DFT results

| Crystal | Space group | Functional | Cell volume (Z = 4) [Å³] |
|---|---|---|---|
| LiAg7 | Fm-3m | PBE | 560.6 |